DFT results

Within r2SCAN+rVV10, GdBN$_{2}$ (space group R$\bar{3}$c, no. 167) is found to have a conventional cell volume (hexagonal axes) of 818.6 Å³, a number of atoms in the cell of 72 and a volume per atom of 11.37 Å³.
Within PBEsol, RbGeBi (space group P6$_{3}$mc, no. 186) is found to have a volume of the unit cell of 211.8 Å³ and a number of atoms in the cell of 6.
GdLa$_{3}$O$_{4}$Cl$_{4}$ (space group Pmm2, no. 25) was studied in r2SCAN, where its cell volume equals 229.3 Å³, its number of formula units Z equals 1 and its volume per atom equals 19.11 Å³.
Within r2SCAN, CaRbCsClI$_{3}$ (space group Imm2, no. 44) is found to have a cell volume (Z = 2) of 633.1 Å³ and a volume per atom of 45.22 Å³.
Li$_{6}$SbPTe$_{8}$ (space group Amm2, no. 38) was studied in PET-OMat-S (machine-learned potential), where its conventional cell volume (32 atoms) equals 900.7 Å³.
Hf$_{2}$Cl$_{4}$IBr$_{3}$ (space group P1, no. 1) was studied in r2SCAN+D3(BJ), where its unit cell volume equals 317.2 Å³, its number of formula units Z equals 1 and its volume per atom equals 31.72 Å³.
Within PET-MAD-S 1.6 (machine-learned potential), Mo$_{2}$Sn$_{2}$N$_{5}$F$_{5}$ (space group Pm, no. 6) is found to have a cell volume V (Z = 1) of 210.2 Å³.
Within MACE-MPA-0+D3(BJ) (machine-learned potential), Ti$_{2}$ZrHfS$_{8}$ (space group Pmm2, no. 25) is found to have a cell volume of 256.8 Å³, a number of formula units Z of 1 and a volume per atom of 21.40 Å³.